Calculated properties

We ran r2SCAN on GaHSnSr (P3m1, no. 156) and found that its field gradient Vzz (Sr) is 2.57 ×10²¹ V/m², its field gradient's asymmetry (Sr) is 0.00, its quadrupole coupling size (Sr) is 19.0 MHz, its highest NQR line (Sr) is 3.16 MHz, its field gradient Vzz (Ga) is 3.68 ×10²¹ V/m² and its field gradient's asymmetry (Ga) is 0.00.
We ran r2SCAN on BeLiSb (P63mc, no. 186) and found that its largest Pockels coefficient is 3.24 pm/V, its largest n3r is 140 pm/V and its largest n3r over the permittivity along the field is 7.80 pm/V.
When a neutral Cd vacancy (next to 1 S and 3 Te) in Cd3MgSTe3 (R3m, no. 160) (32 atoms per supercell) is calculated with r2SCAN, the mean outward shift of the defect site's first shell of neighbours is -0.191 Å and the largest shift of a host atom is 0.219 Å.
When Hg2K2ORb2 (C2/m, no. 12) is calculated with r2SCAN, the interband ε2 (0.5 eV) is 22, the interband ε2 (0.75 eV) is 9.7, the interband ε2 (1 eV) is 6.1, the interband ε2 (1.25 eV) is 3.8, the interband ε2 (1.5 eV) is 4.0 and the interband ε2 (2 eV) is 3.7.
We ran r2SCAN on CaCuSi3Sr (Fmmm, no. 69) and found that its volume is 21.4 Å³ per atom.
When Br4Cl2Cs2Ir (I4/mmm, no. 139) is calculated with r2SCAN+rVV10, the calculated band gap is 0.00 eV.
When SrZn2F6 (P-31m) is calculated with r2SCAN, the electron Frohlich coupling is 4.36, the electron polaron binding is 198 meV, the electron polaron mass is 1.6 m_e, the hole Frohlich coupling is 14.9 and the mean longitudinal polar phonon is 43 meV.
When Ir3Mg (Cmmm, no. 65) is calculated with r2SCAN, the states at Fermi level with spin-orbit coupling is 0.82 per eV per atom and the cohesive energy with spin-orbit coupling is 5.44 eV/atom.
When Al5Ga6Mg (C2/m, no. 12) is calculated with r2SCAN, the mean Bader basin volume (Mg) is 6.0 Å³, the mean Bader basin volume (Ga) is 19.6 Å³ and the mean Bader basin volume (Al) is 15.9 Å³.
When AgFSrTe (P4/nmm, no. 129) is calculated with r2SCAN, the shear modulus is 23 GPa and the Young's modulus is 60 GPa.
When the cubic HfO2(111)/hexagonal K3Bi(0001) heterojunction is calculated with r2SCAN+rVV10 with HSE06 band edges, the valence offset (film less substrate) is -5.10 eV and the conduction offset (film less substrate) is 0.163 eV.
When AlB6Cr2 (P6/mmm, no. 191) is calculated with r2SCAN, the resistivity times mean free path along worst axis is 21.9 ×10⁻¹⁶ Ω m² and the spin polarisation of current is -19 %.